DFT results

r²SCAN+rVV10 predicts that Fr2LiTlBr6 [Fm-3m] has a unit cell volume (40 atoms) of 1324 Å³.
r²SCAN+D4 predicts that S1 Se1 Si1 [P2/m] has a unit cell volume of 120.4 Å³ and a number of formula units Z of 2.